1. TlAlPo2 in I4/mcm: r2SCAN+rVV10 E_above_hull 0.0 meV/atom, cohesive energy per atom 3.09 eV per atom, volumetric mass density 8.21 g/cm3, formation energy with SOC -0.225 eV per atom
2. Ac2SiO4(CO3) in P-1: r2SCAN E_above_hull 0.0 meV/atom, cohesive energy per atom 6.67 eV per atom, volumetric mass density 6.59 g/cm3, formation energy with SOC -3.104 eV per atom